formula; space group; method; result
La3YSn2; Ibam; r2SCAN meta-GGA; unit cell volume (Z = 4) 804.7 Å³
scheelite-type SrMoO4; I41/a; HSE06+D3; unit cell volume (Z = 4) 342.0 Å³
InAlBP3; Cm; PBEsol+D3; unit cell volume (Z = 2) 220.9 Å³
Bi2 Se3; P21/m; GGA-PBEsol; unit cell volume (Z = 2) 305.4 Å³
Ge3 Rh1 Sr1; I4mm; r2SCAN meta-GGA; "unit cell volume 201.1 Å³; number of formula units Z 2"
V1 W1; R-3m; MACE-MPA-0 (machine-learned potential); "unit cell volume (hexagonal axes) 357.4 Å³; number of atoms in the cell 24"
Cu2AuAg; Pmm2; PET-MAD-S 1.6 (machine-learned potential); unit cell volume (Z = 1) 58.88 Å³
F1 Hg1; I4/mmm; HSE06 hybrid DFT; unit cell volume (8 atoms) 159.8 Å³